Compound & Space group & Method & Energy of formation [eV per atom] \\
\hline
Mg-Ir-Sn compound MgIr2Sn2 & No. 59 & PET-MAD-S 1.6 (machine-learned potential) & -0.4 \\